PBEsol gives Cu5Y6Ca3Si5 (P-6m2) a cell volume per atom of 23.4 Å³ per atom.